r2SCAN meta-GGA gives TaPt₉Zn₂ in P4/mmm a cell volume per atom of 15.0 Å3/atom.

r2SCAN+U+rVV10 gives Tl3Mn2Br2Cl5 in I4/mmm a cell volume per atom of 27.2 Å3/atom.